V5MoRu2C2N2 (C2) was studied in SevenNet-l3i5 (machine-learned potential), where its V/N equals 11 Å³ per atom. Within DFT (r2SCAN), LaZnGe (I41md) is found to have a La 5d PDOS per atom integrated over occupied states of 2.3, an occupied La 5d band centre relative to EF of -1.91 eV, a La 4f PDOS per atom integrated over occupied states of 0.1, an occupied La 4f band centre relative to EF of -1.57 eV, a Zn 3d PDOS per atom integrated over occupied states of 9.9 and an occupied Zn 3d band centre relative to EF of -7.44 eV. Within SevenNet-l3i5 (machine-learned potential), rhombohedral LaCuSeTe (R-3m, rhombohedral) is found to have a wavenumber of the lowest-lying optical phonon at the Brillouin zone centre (negative if imaginary) of 25.65 1/cm. Hole-type charge carriers in cubic Ba2ZnTeO6 (Fm-3m, cubic) was studied in HSE06 with spin–orbit coupling, where its Seebeck coefficient at 600 K and a carrier concentration of 1e+18 cm⁻³ equals 816 μV K⁻¹, its Seebeck coefficient at 600 K and a carrier concentration of 1e+19 cm⁻³ equals 618 μV K⁻¹, its Seebeck coefficient at 600 K and a carrier concentration of 1e+20 cm⁻³ equals 420 μV K⁻¹ and its Seebeck coefficient at 600 K and a carrier concentration of 1e+21 cm⁻³ equals 225 μV K⁻¹. Within DFT (r2SCAN), cubic Mg6ZrS8 (Fm-3m, cubic) is found to have a shear modulus μ of 46.1 GPa, a tensile modulus of 113 GPa, a Poisson's ratio ν of 0.22, a density of 2.88 g/cm^3, a bulk modulus (K) of 68.1 GPa and an elastic anisotropy (universal index) of 0.02. Within hybrid DFT (HSE06), rhombohedral CsRbS (R-3m, rhombohedral) is found to have a calculated minimum direct energy gap of 3.129 eV. orthorhombic GeSbSe (Pnna, orthorhombic) was studied in HSE06, with r2SCAN's spin-orbit correction, where its calculated absorber energy bandgap (Eg) in the photodiode equals 1.42 eV. La2Pd4Zn3Ge (P-4m2) was studied in DFT (r2SCAN) (remark: elastically unstable), where its density equals 8.30 g/cm^3. Ga(100) on a BeO(10-10) substrate was studied in r2SCAN+rVV10 with HSE06 band edges (remark: this method failed a lab check: a barrier's change between two metals on one substrate), where its n-type barrier height equals 4.83 eV and its p-type barrier height equals 4.77 eV. A Cd_Ga center (site 4 of 6) in monoclinic Ga6N3P2As (Pm, monoclinic) (on 1 of 12 sublattice sites) was studied in PET-OMat-S (machine-learned potential), where its substitutional energy equals 1.7 eV. Within DFT (r2SCAN), Yb2O2(SO4) (C2/c) is found to have an O 2p PDOS per atom integrated over occupied states of 4.9 and an occupied O 2p band center relative to the valence band maximum of -3.37 eV. CsNdTe2 (R-3m) (at 300 K) was studied in r2SCAN+rVV10, where its cubic anharmonic force as a percentage of the harmonic force at classical thermal displacements equals 23, its Γ_4ph as a percentage of Γ_total for heat-carrying phonons equals 10 and its 100 × κC/(κP + κC) equals 3. Within DFT (r2SCAN), TlGd(PO4)2 (I-4m2) is found to have an EFG Vzz (Tl) of -9.86 ×10²¹ V/m², a quadrupole asymmetry parameter for thallium of 0.00, an EFG Vzz (Gd) of -9.76 ×10²¹ V/m², a quadrupole asymmetry parameter for gadolinium of 0.00, a modulus of the gadolinium nuclear quadrupole coupling e²Qq/h of 300 MHz and a position of the highest-frequency peak in the gadolinium NQR spectrum of 150 MHz. Within r2SCAN+rVV10, cubic Ca6YSe8 (Fm-3m, cubic) is found to have a shear modulus μ of 23.8 GPa, a tensile modulus of 60.9 GPa, a Poisson's ratio ν of 0.28, a density of 3.92 g/cm^3, a bulk modulus (K) of 46.2 GPa and an elastic anisotropy (universal index) of 1.1. tetragonal Ca2SnO4 (I4/mmm, tetragonal) was studied in DFT (PBEsol), where its calculated band-gap energy equals 2.9 eV. In the lab, Ca2SnO4 (Pbam) shows a band gap of 5.05 eV. Within r2SCAN+rVV10, triclinic C3H12CuN2O9S (P-1, triclinic) is found to have a magnetic polarization J of 0.046 T.